VSr3N3 [Cmcm] was studied in DFT (r2SCAN), where its EFG tensor eigenvalue Vzz for V equals 13.1 ×10²¹ V/m², its η of the EFG at V equals 0.53, its abs(CQ) for V equals 16.4 MHz and its highest V NQR frequency equals 3.42 MHz.
Within DFT (r2SCAN), GaCuSr2O3S [P4/nmm] is found to have an EFG tensor eigenvalue Vzz for Cu of -0.027 ×10²¹ V/m², a η of the EFG at Cu of 0.00, an abs(CQ) for Cu of 0.145 MHz, a highest Cu NQR frequency of 0.072 MHz, an EFG tensor eigenvalue Vzz for Ga of 1.76 ×10²¹ V/m² and a η of the EFG at Ga of 0.00.